First-principles data

- triclinic Rh2PdAl8 (P-1, #2): r²SCAN intensity reflection coefficient at 450 nm 48 %, intensity reflection coefficient at 550 nm 49 %, intensity reflection coefficient at 633 nm 52 %, intensity reflection coefficient at 650 nm 53 %
- Sr3Rh2Bi4 (C2/m): r²SCAN+rVV10 intensity reflection coefficient at 450 nm 40 %, intensity reflection coefficient at 550 nm 46 %, intensity reflection coefficient at 633 nm 49 %, intensity reflection coefficient at 650 nm 49 %
- hexagonal Ti4C2BiSb (P-6m2, #187): r²SCAN intensity reflection coefficient at 450 nm 41 %, intensity reflection coefficient at 550 nm 50 %, intensity reflection coefficient at 633 nm 58 %, intensity reflection coefficient at 650 nm 58 %
- orthorhombic dipalladium trioxide (Pd2O3) (Cmmm, #65): r²SCAN intensity reflection coefficient at 450 nm 39 %, intensity reflection coefficient at 550 nm 43 %, intensity reflection coefficient at 633 nm 49 %, intensity reflection coefficient at 650 nm 51 %
- orthorhombic CaY3Te4 (Cmmm, #65): r²SCAN+rVV10 intensity reflection coefficient at 450 nm 16 %, intensity reflection coefficient at 550 nm 9 %, intensity reflection coefficient at 633 nm 22 %, intensity reflection coefficient at 650 nm 26 %
- Ca4P (Pm-3m): r²SCAN+rVV10 intensity reflection coefficient at 450 nm 37 %, intensity reflection coefficient at 550 nm 33 %, intensity reflection coefficient at 633 nm 32 %, intensity reflection coefficient at 650 nm 34 %
- Zr12TiZn3 (P4/mmm): r²SCAN intensity reflection coefficient at 450 nm 56 %, intensity reflection coefficient at 550 nm 59 %, intensity reflection coefficient at 633 nm 62 %, intensity reflection coefficient at 650 nm 63 %
- CaFeB (P4/nmm): r²SCAN+rVV10 intensity reflection coefficient at 450 nm 36 %, intensity reflection coefficient at 550 nm 34 %, intensity reflection coefficient at 633 nm 36 %, intensity reflection coefficient at 650 nm 37 %
- HoIr2Si2 (I4/mmm): r²SCAN intensity reflection coefficient at 450 nm 44 %, intensity reflection coefficient at 550 nm 46 %, intensity reflection coefficient at 633 nm 52 %, intensity reflection coefficient at 650 nm 52 %
- orthorhombic ScCoSi3 (Cmmm, #65): r²SCAN intensity reflection coefficient at 450 nm 46 %, intensity reflection coefficient at 550 nm 46 %, intensity reflection coefficient at 633 nm 44 %, intensity reflection coefficient at 650 nm 44 %
- monoclinic YMg5Au6 (P2/m, #10): r²SCAN intensity reflection coefficient at 450 nm 76 %, intensity reflection coefficient at 550 nm 82 %, intensity reflection coefficient at 633 nm 83 %, intensity reflection coefficient at 650 nm 83 %
- cubic RuRhAl2 (Fm-3m, #225): r²SCAN intensity reflection coefficient at 450 nm 39 %, intensity reflection coefficient at 550 nm 38 %, intensity reflection coefficient at 633 nm 36 %, intensity reflection coefficient at 650 nm 35 %
- tetragonal Sc4Rh3Al (P4/mmm, #123): r²SCAN intensity reflection coefficient at 450 nm 36 %, intensity reflection coefficient at 550 nm 34 %, intensity reflection coefficient at 633 nm 48 %, intensity reflection coefficient at 650 nm 50 %
- YGa5 (Cmmm): r²SCAN intensity reflection coefficient at 450 nm 75 %, intensity reflection coefficient at 550 nm 77 %, intensity reflection coefficient at 633 nm 78 %, intensity reflection coefficient at 650 nm 78 %
- cubic Rb4PbPa3O12 (Im-3m, #229): r²SCAN intensity reflection coefficient at 450 nm 18 %, intensity reflection coefficient at 550 nm 11 %, intensity reflection coefficient at 633 nm 10 %, intensity reflection coefficient at 650 nm 9 %
- CaMg15In4 (P4/mmm): r²SCAN intensity reflection coefficient at 450 nm 84 %, intensity reflection coefficient at 550 nm 83 %, intensity reflection coefficient at 633 nm 84 %, intensity reflection coefficient at 650 nm 84 %
- tetragonal BaZnIn2Sn (I4mm, #107): r²SCAN intensity reflection coefficient at 450 nm 64 %, intensity reflection coefficient at 550 nm 59 %, intensity reflection coefficient at 633 nm 59 %, intensity reflection coefficient at 650 nm 59 %
- monoclinic Y3PtAl3 (C2/m, #12): r²SCAN intensity reflection coefficient at 450 nm 45 %, intensity reflection coefficient at 550 nm 51 %, intensity reflection coefficient at 633 nm 50 %, intensity reflection coefficient at 650 nm 51 %
- hexagonal La2PtSi3 (P6/mmm, #191): r²SCAN intensity reflection coefficient at 450 nm 46 %, intensity reflection coefficient at 550 nm 47 %, intensity reflection coefficient at 633 nm 51 %, intensity reflection coefficient at 650 nm 51 %
- tetragonal SrPd2AuGe (P4/nmm, #129): r²SCAN intensity reflection coefficient at 450 nm 51 %, intensity reflection coefficient at 550 nm 55 %, intensity reflection coefficient at 633 nm 59 %, intensity reflection coefficient at 650 nm 59 %
- ScNb2Al4 (I4/mmm): r²SCAN intensity reflection coefficient at 450 nm 52 %, intensity reflection coefficient at 550 nm 50 %, intensity reflection coefficient at 633 nm 49 %, intensity reflection coefficient at 650 nm 49 %
- La8IrPt3Te4 (R-3m): r²SCAN+rVV10 intensity reflection coefficient at 450 nm 37 %, intensity reflection coefficient at 550 nm 28 %, intensity reflection coefficient at 633 nm 21 %, intensity reflection coefficient at 650 nm 21 %
- monoclinic HfNi3Zn9 (C2/m, #12): r²SCAN intensity reflection coefficient at 450 nm 52 %, intensity reflection coefficient at 550 nm 54 %, intensity reflection coefficient at 633 nm 59 %, intensity reflection coefficient at 650 nm 59 %
- cubic CmAg5 (F-43m, #216): r²SCAN intensity reflection coefficient at 450 nm 54 %, intensity reflection coefficient at 550 nm 62 %, intensity reflection coefficient at 633 nm 66 %, intensity reflection coefficient at 650 nm 66 %
- orthorhombic ordered Hf1.5Zr0.5Si (Fmm2, #42): r²SCAN intensity reflection coefficient at 450 nm 47 %, intensity reflection coefficient at 550 nm 49 %, intensity reflection coefficient at 633 nm 50 %, intensity reflection coefficient at 650 nm 50 %
- hexagonal AcAg2 (P6/mmm, #191): r²SCAN intensity reflection coefficient at 450 nm 61 %, intensity reflection coefficient at 550 nm 74 %, intensity reflection coefficient at 633 nm 79 %, intensity reflection coefficient at 650 nm 80 %
- hexagonal V4GaC2S (P-6m2, #187): r²SCAN intensity reflection coefficient at 450 nm 48 %, intensity reflection coefficient at 550 nm 52 %, intensity reflection coefficient at 633 nm 49 %, intensity reflection coefficient at 650 nm 48 %
- tetragonal TaV2W2Si10 (I4/mmm, #139): r²SCAN intensity reflection coefficient at 450 nm 46 %, intensity reflection coefficient at 550 nm 46 %, intensity reflection coefficient at 633 nm 45 %, intensity reflection coefficient at 650 nm 44 %
- tetragonal Ca2Pd5Zn2In (P4/mbm, #127): r²SCAN intensity reflection coefficient at 450 nm 54 %, intensity reflection coefficient at 550 nm 50 %, intensity reflection coefficient at 633 nm 62 %, intensity reflection coefficient at 650 nm 63 %
- CaPt5Sb (R-3): r²SCAN intensity reflection coefficient at 450 nm 58 %, intensity reflection coefficient at 550 nm 58 %, intensity reflection coefficient at 633 nm 59 %, intensity reflection coefficient at 650 nm 59 %
- monoclinic Sc2Pd3Zn2 (C2/m, #12): r²SCAN intensity reflection coefficient at 450 nm 38 %, intensity reflection coefficient at 550 nm 47 %, intensity reflection coefficient at 633 nm 58 %, intensity reflection coefficient at 650 nm 59 %
- tetragonal Fe5Rh2Pt (I4/mmm, #139): r²SCAN intensity reflection coefficient at 450 nm 57 %, intensity reflection coefficient at 550 nm 54 %, intensity reflection coefficient at 633 nm 55 %, intensity reflection coefficient at 650 nm 56 %